Calculated properties

Within r²SCAN+rVV10, tetragonal MgGeAs2 (I-42d) is found to have a hole effective mass in the heaviest direction of 0.51 m_0, a splitting between the top two valence bands at the VBM of 0.23 eV, a minimum interband spacing to the next-higher band over near-edge electron states of 0.23 eV, a minimum splitting between the top two valence bands near the VBM of 0.17 eV and a mean effective mass m* of the heavier charge carrier of 0.36 m_0. Within r2SCAN meta-GGA, CaMnZnP2 (P2/m) is found to have a hole effective mass in the heaviest direction of 2.63 m_0, a splitting between the top two valence bands at the VBM of 0.11 eV, a minimum interband spacing to the next-higher band over near-edge electron states of 0.00 eV and a minimum splitting between the top two valence bands near the VBM of 0.03 eV. Within r²SCAN+rVV10, antifluorite Rb2Te is found to have a hole effective mass in the heaviest direction of 8.60 m_0, a splitting between the top two valence bands at the VBM of 0.00 eV, a minimum interband spacing to the next-higher band over near-edge electron states of 2.44 eV and a minimum splitting between the top two valence bands near the VBM of 0.00 eV. NaAgY2S4 (Imma) was studied in r2SCAN meta-GGA, where its hole effective mass in the heaviest direction equals 1.01 m_0, its splitting between the top two valence bands at the VBM equals 0.10 eV and its hole Fermi surface complexity factor equals 3.1. monoclinic Na2AgSbS3 (P2_1/m) was studied in r2SCAN meta-GGA, where its hole effective mass in the heaviest direction equals 3.94 m_0, its splitting between the top two valence bands at the VBM equals 0.18 eV, its minimum interband spacing to the next-higher band over near-edge electron states equals 0.00 eV, its minimum splitting between the top two valence bands near the VBM equals 0.00 eV, its energy separation between the CBM and the opposite-spin conduction band edge equals 0.00 eV and its magnitude of the exchange splitting of the valence band edge equals 0.00 eV. Within r2SCAN meta-GGA, cubic perovskite BaTiO3 is found to have a hole effective mass in the heaviest direction of 1.942 m_0, a splitting between the top two valence bands at the VBM of 0.00 eV and an n-type N_v*K* of 6.7. Within r²SCAN+rVV10, CrOBr (Pmmn) is found to have a hole effective mass in the heaviest direction of 3.34 m_0, a splitting between the top two valence bands at the VBM of 0.60 eV, a minimum interband spacing to the next-higher band over near-edge electron states of 0.19 eV and a minimum splitting between the top two valence bands near the VBM of 0.38 eV. Within r²SCAN+rVV10, Ba3N2H4 (R-3m) is found to have a hole effective mass in the heaviest direction of 2.19 m_0, a splitting between the top two valence bands at the VBM of 0.38 eV, a minimum interband spacing to the next-higher band over near-edge electron states of 1.23 eV, a minimum splitting between the top two valence bands near the VBM of 0.05 eV and an electron DOS effective mass m*_DOS (limited) of 2.52 m_0. Within r²SCAN+rVV10, rhombohedral CaCN2 (R-3m) is found to have a hole effective mass in the heaviest direction of 1.66 m_0, a splitting between the top two valence bands at the VBM of 0.00 eV, a minimum interband spacing to the next-higher band over near-edge electron states of 2.53 eV and a minimum same-k energy spacing between the topmost valence band and the next near the valence band maximum of 0.00 eV. AgLuS2 (I41md) was studied in r2SCAN meta-GGA, where its hole effective mass in the heaviest direction equals 3.40 m_0, its splitting between the top two valence bands at the VBM equals 0.00 eV, its minimum interband spacing to the next-higher band over near-edge electron states equals 0.34 eV and its minimum splitting between the top two valence bands near the VBM equals 0.00 eV. Within r²SCAN+rVV10, Ag2PtBr6 (R-3) is found to have a hole effective mass in the heaviest direction of 5.33 m_0, a splitting between the top two valence bands at the VBM of 0.02 eV, a minimum interband spacing to the next-higher band over near-edge electron states of 0.18 eV, a minimum splitting between the top two valence bands near the VBM of 0.00 eV, a largest effective mass of either carrier type along any direction of 5.33 m_0 and a larger of the electron and hole density-of-states effective masses of 7.96 m_0. Within r2SCAN meta-GGA, cubic PbTiO3 is found to have a hole effective mass in the heaviest direction of 0.481 m_0, a splitting between the top two valence bands at the VBM of 1.14 eV and an n-type N_v*K* of 22.4. Si2ON2 (Cmc21) was studied in r2SCAN meta-GGA, where its hole effective mass in the heaviest direction equals 5.72 m_0, its splitting between the top two valence bands at the VBM equals 0.83 eV, its minimum interband spacing to the next-higher band over near-edge electron states equals 1.33 eV and its minimum splitting between the top two valence bands near the VBM equals 0.37 eV. Within r2SCAN meta-GGA, monoclinic PbHSeBr (C2/m) is found to have a hole effective mass in the heaviest direction of 2.84 m_0, a splitting between the top two valence bands at the VBM of 0.72 eV, a minimum interband spacing to the next-higher band over near-edge electron states of 0.65 eV, a minimum splitting between the top two valence bands near the VBM of 0.52 eV and a r2SCAN mean effective mass m* of the heavier carrier type of 0.94 m_0. Within r2SCAN meta-GGA, Ba2MgH6 (P-3m1) is found to have a hole effective mass in the heaviest direction of 1.75 m_0, a hole DOS mass of 3.95 m_0, a splitting between the top two valence bands at the VBM of 0.45 eV, a minimum splitting between the top two valence bands near the VBM of 0.00 eV, an average effective mass m* of the heavier charge carrier relative to that of the lighter one of 2.51 and a mean effective mass m* of the heavier charge carrier of 1.05 m_0. Within r2SCAN meta-GGA, BaPbSnO3 (P21/m) is found to have a hole effective mass in the heaviest direction of 0.80 m_0, a splitting between the top two valence bands at the VBM of 1.26 eV, a minimum interband spacing to the next-higher band over near-edge electron states of 0.00 eV, a minimum splitting between the top two valence bands near the VBM of 1.14 eV, an energy separation between the CBM and the opposite-spin conduction band edge of 0.00 eV and a magnitude of the exchange splitting of the valence band edge of 0.00 eV.